- IrLiSe2 in #164: DFT-PBEsol effective mass of electrons 0.29 m0